| Compound | Space group | Case | Functional | Mean isomer shift against Ru metal [mm/s] |
|---|---|---|---|---|
| Ba20PtRu11O48 | Pm | 99Ru Mössbauer spectrum | r²SCAN | -0.01 |